Computed values

Q: What does r2SCAN give for Ca3Nb2O8 in I41/a?
A: The total spin moment per formula unit is 0.00 μB.

Q: What does r2SCAN give for MgNi2Al in Fm-3m?
A: The total spin moment per formula unit is 0.00 μB.

Q: What does r2SCAN give for Ba2BiNbO6 in R-3?
A: The total spin moment per formula unit is 0.00 μB.

Q: What does HSE06 give for CoWF6 in R-3?
A: The total spin moment per formula unit is 1.00 μB.

Q: What does r2SCAN give for C15 ErPt2 (remark: 4f moments left out)?
A: The total spin moment per formula unit is 0.00 μB.

Q: What does r2SCAN give for Ba5Os3O15Cl in P63cm?
A: The total spin moment per formula unit is 3.00 μB.

Q: What does r2SCAN give for Cs2AgTcBr6 in Fm-3m?
A: The total spin moment per formula unit is 2.0 μB.

Task: estimate the r²SCAN+rVV10 result for CaHf3Se6Cl2 in R-3m.
Answer: total spin moment per formula unit 0.00 μB

Q: What does PBEsol give for HfTaMn2 in P4/mmm?
A: The total spin moment per formula unit is 0.38 μB.

Task: estimate the r2SCAN result for Nd4SbTe3 in I4/mmm (remark: 4f moments left out).
Answer: total spin moment per formula unit 0.00 μB

Q: What does PBE give for CoPdCu in P-3m1 (remark: another spin order may be lower)?
A: The total spin moment per formula unit is 1.90 μB.

Task: estimate the r2SCAN result for InAlTe3 in Cc.
Answer: total spin moment per formula unit 0.00 μB

Task: estimate the r2SCAN result for SrRh6Si3As in P-6m2.
Answer: total spin moment per formula unit 0.00 μB

Q: What does r2SCAN give for PtIn in P6/mmm?
A: The total spin moment per formula unit is 0.00 μB.

Task: estimate the r2SCAN result for V3O5(OH) in Cm.
Answer: total spin moment per formula unit 4.0 μB

Task: estimate the r2SCAN result for Be2BrF3 in C2.
Answer: total spin moment per formula unit 0.00 μB

Task: estimate the r2SCAN result for Pb2Mg5Se7 in R-3m.
Answer: total spin moment per formula unit 0.00 μB

Q: What does HISS give for Na6CrFeSi2C2O14 in Pm (remark: not the ground state)?
A: The total spin moment per formula unit is 8.00 μB.

Q: What does r2SCAN give for Mg3Nb2O8 in I41/a?
A: The total spin moment per formula unit is 0.00 μB.

Task: estimate the r2SCAN result for NpV2PoO8 in Imm2.
Answer: total spin moment per formula unit 5.00 μB

Q: What does r2SCAN give for K2Nb4O11 in R3c?
A: The total spin moment per formula unit is 0.00 μB.

Task: estimate the r2SCAN result for RbNa2CaPd6B2 in P6/mmm.
Answer: total spin moment per formula unit 0.00 μB

Q: What does mBEEF give for MgMoF6 in P-31c (remark: other calculations of this phase find no net moment)?
A: The total spin moment per formula unit is 2.0 μB.

Q: What does PBEsol+SOC give for ErOF in Cmme?
A: The total spin moment per formula unit is 0.00 μB.

Q: What does r2SCAN give for PuAg2 in Immm?
A: The total spin moment per formula unit is 0.00 μB.

Task: estimate the r2SCAN result for Ru2ZrGa in Fm-3m.
Answer: total spin moment per formula unit 0.00 μB

Q: What does PBEsol give for FeCoNi6 in P4/mmm?
A: The total spin moment per formula unit is 8.36 μB.

Task: estimate the vdW-DF3-opt2 result for CsRbO in R-3m.
Answer: total spin moment per formula unit 0.00 μB

Task: estimate the PBE result for CaNi12B6 in R-3m.
Answer: total spin moment per formula unit 0.00 μB

Q: What does PBEsol give for MnFeAuC in P2/m (remark: another spin order may be lower)?
A: The total spin moment per formula unit is 4.09 μB.

Task: estimate the r2SCAN result for Fe3Ni4Ga in Fmmm (remark: another spin order may be lower).
Answer: total spin moment per formula unit 11.14 μB

Q: What does HSE12 give for ScMnFe2C in P4/mmm?
A: The total spin moment per formula unit is 7.94 μB.